Simulation summary

SevenNet-0 (machine-learned potential) run on VNb3O8 [Cmmm] (remark: not the ground state) finished: unit cell volume = 291.6 Å³, number of formula units Z = 2
PET-OMAD-S (machine-learned potential) run on RuAl (ruthenium monoaluminide) [R-3m] finished: unit cell volume (hexagonal axes, 6 atoms) = 78.92 Å³
r²SCAN run on CrB-type scandium monosilicide [Cmcm] finished: unit cell volume (8 atoms) = 144.6 Å³, volume per atom = 18.08 Å³
r²SCAN run on pyrite-type zinc disulfide finished: unit cell volume (12 atoms) = 210.5 Å³
r²SCAN run on BaFe3InO7 [P312] finished: unit cell volume = 167.9 Å³, number of atoms in the cell = 12
PBEsol run on Ba2LaBiO6 [R-3] finished: unit cell volume (hexagonal axes) = 502.6 Å³, number of atoms in the cell = 30, volume per atom = 16.75 Å³
LDA run on Cu2CdSnO4 [P-3m1] finished: unit cell volume (8 atoms) = 112.0 Å³
r²SCAN run on Fe3GeN [P-4m2] finished: unit cell volume = 57.45 Å³, number of atoms in the cell = 5
r²SCAN run on Cs2KLa3Te5Se [P1] finished: unit cell volume = 497.9 Å³, number of formula units Z = 1
r²SCAN+rVV10 run on Ca2SrSi [P4/mmm] finished: unit cell volume (4 atoms) = 137.2 Å³
LAK run on PbSi2 [P3m1] finished: unit cell volume = 163.1 Å³, number of atoms in the cell = 6
PBEsol run on NbFeIr2 [P4/mmm] finished: unit cell volume = 55.32 Å³, number of atoms in the cell = 4
r²SCAN run on MoVNaO6 [P3] finished: unit cell volume (9 atoms) = 111.9 Å³
PBE+D3(BJ) run on NbZrS3Te [P3m1] finished: unit cell volume (Z = 1) = 127.0 Å³
r²SCAN+U run on NiGa2MoO6 [C2/c] finished: unit cell volume = 448.8 Å³, number of atoms in the cell = 40
PBE run on ThCa2Ba3Si3 [P4/nmm] finished: unit cell volume (Z = 2) = 598.3 Å³